{"formula": "chalcopyrite AlCuS2", "xc": "r²SCAN", "Fröhlich coupling α of the electrons": 0.40, "binding of the electrons' large polaron [meV]": 21.7, "mass of the electrons' large polaron [mₑ]": 0.415, "Fröhlich coupling α of the holes": 0.72, "binding of the holes' large polaron [meV]": 39.5}